DFT (r2SCAN) run on Sr2CuZnO2Se2 [P3m1] finished: F_vib(50 K) = 36 meV atom⁻¹, F_vib(100 K) = 32 meV atom⁻¹, F_vib(200 K) = 13 meV atom⁻¹, F_vib(298 K) = -17 meV atom⁻¹, F_vib(600 K) = -148 meV atom⁻¹, F_vib(1000 K) = -381 meV atom⁻¹